{"compound": "Rb2CdGeTe4", "space_group": "I-42m", "method": "r2SCAN+rVV10", "calculated lowest direct bandgap including spin-orbit interaction [eV]": 1.03}
{"compound": "RbBi2Br7", "space_group": "P-1", "method": "r2SCAN+rVV10", "remark": "without LO-TO splitting", "highest optical phonon frequency at Γ [cm^-1]": 198}
{"compound": "SrPd(PO4)2", "space_group": "P-3", "method": "DFT (r2SCAN)", "rigidity modulus [GPa]": 46.4, "Young's modulus [GPa]": 113, "Poisson's ratio": 0.22, "volumetric mass density [g cm⁻³]": 4.41, "bulk modulus [GPa]": 66.6, "universal elastic anisotropy index": 0.60}
{"compound": "Y(CO3)(OH)", "space_group": "P212121", "method": "hybrid DFT (HSE06)", "calculated minimum direct band gap [eV]": 7.33, "calculated energy gap including spin-orbit interaction [eV]": 7.26}
{"compound": "Co(VO)2(PO4)2", "space_group": "P21/c", "system": "(010) slab, top layer P, then CoO4, from the bulk band edges", "method": "hybrid DFT (HSE06)", "surface electron affinity (EA) [eV]": 4.14}
{"compound": "Pd2ZnAl2", "space_group": "P4/mbm", "method": "DFT (r2SCAN)", "reflection dip wavelength λ_dip [nm]": 730, "R_min at the reflectivity dip [%]": 52}
{"compound": "melt-quenched amorphous Ti0.75Bi0.25O1.88", "method": "r2SCAN+rVV10", "remark": "a learned potential made the glass", "mean Born effective charge of bismuth [e]": 4.66, "mean Born effective charge of oxygen [e]": -2.74, "mean Born effective charge of titanium [e]": 5.30}
{"compound": "HfLi2AgAuHg", "space_group": "Pm", "system": "1/1 SL", "method": "rVV10", "remark": "doubtful: it includes the strain energy of another functional's geometry", "E_f [eV atom⁻¹]": -0.18}
{"compound": "Y4SnGeSe2", "space_group": "I-4m2", "method": "r2SCAN+rVV10", "calculated band-gap energy [eV]": 0.00}
{"compound": "RhPd5Al6", "space_group": "Cmmm", "method": "DFT (r2SCAN)", "reflection dip wavelength λ_dip [nm]": 460, "R_min at the reflectivity dip [%]": 22}
{"compound": "LaCr4Se8", "space_group": "R-3m", "system": "Mn dopant on a Cr site (MnCr) (site 2 of 2), substituted fraction x = 1/8", "method": "DFT-PBEsol", "average DOS within approximately ±0.4 eV of the Fermi level [states/eV per atom]": 0.392, "spin polarization near E_F [%]": 72.23, "total spin magnetic moment of the cell [Bohr magnetons]": 23.01, "largest local magnetic moment (spin contribution) [Bohr magnetons]": 3.161}
{"compound": "Cs3Mn2InCl9", "space_group": "P-3m1", "method": "r2SCAN+U+rVV10", "net magnetization [μB/atom]": 0.00}